{"compound": "CaNiGeSi2", "space_group": "I4mm", "method": "MS2", "cell volume V [Å³]": 165.2, "number of formula units Z": 2, "volume per atom [Å³]": 16.52}
{"compound": "Hg6S5Te", "space_group": "R3", "method": "WC", "unit cell volume (hexagonal axes) [Å³]": 974.0, "number of formula units Z": 3}
{"compound": "Ga2Al4P3Sb3", "space_group": "P3m1", "method": "r²SCAN", "cell volume [Å³]": 296.7, "number of atoms in the cell": 12, "volume per atom [Å³]": 24.73}
{"compound": "BiHfGe2O8", "space_group": "I-4m2", "method": "r²SCAN", "unit cell volume [Å³]": 297.1, "number of formula units Z": 2}
{"compound": "CoZrF6", "space_group": "R-3", "method": "SevenNet-l3i5 (machine-learned potential)", "remark": "doubtful", "unit cell volume (hexagonal axes) [Å³]": 409.0, "number of atoms in the cell": 24}
{"compound": "Cs3H2F", "space_group": "Immm", "method": "r²SCAN", "unit cell volume (12 atoms) [Å³]": 362.2, "volume per atom [Å³]": 30.18}
{"compound": "wurtzite MgTe", "method": "MACE-MPA-0 (machine-learned potential)", "volume of the unit cell [Å³]": 137.9, "number of formula units Z": 2}
{"compound": "rock-salt HgS", "method": "LAK", "conventional cell volume [Å³]": 182.2, "number of formula units Z": 4, "volume per atom [Å³]": 22.78}
{"compound": "KNaPaBr6", "space_group": "P-31c", "method": "r2SCAN+rVV10", "unit cell volume [Å³]": 646.4, "number of formula units Z": 2}
{"compound": "cubic perovskite CsMgCl3", "method": "PBEsol+D3(BJ)", "unit cell volume [Å³]": 122.3, "number of atoms in the cell": 5}
{"compound": "NaSrTeF", "space_group": "P4/nmm", "method": "r2SCAN+rVV10", "unit-cell volume [Å³]": 194.9, "number of atoms in the cell": 8}
{"compound": "Ti2MoCN2", "space_group": "I4/mmm", "method": "LDA", "volume of the conventional unit cell [Å³]": 113.0, "number of atoms in the cell": 12, "volume per atom [Å³]": 9.420}
{"compound": "V3C2", "space_group": "R-3c", "method": "PBEsol", "volume of the unit cell (hexagonal axes, Z = 6) [Å³]": 299.4}
{"compound": "Ni2ZnB", "space_group": "P2_1/m", "method": "r²SCAN", "cell volume (8 atoms) [Å³]": 79.52}
{"compound": "Ge2Bi2STe4", "space_group": "R3m", "method": "r2SCAN+rVV10", "cell volume (hexagonal axes, Z = 3) [Å³]": 806.7, "volume per atom [Å³]": 29.88}
{"compound": "Hf3RhPd2Al3", "space_group": "P-62m", "method": "PBEsol", "volume of the unit cell [Å³]": 152.4, "number of formula units Z": 1, "volume per atom [Å³]": 16.93}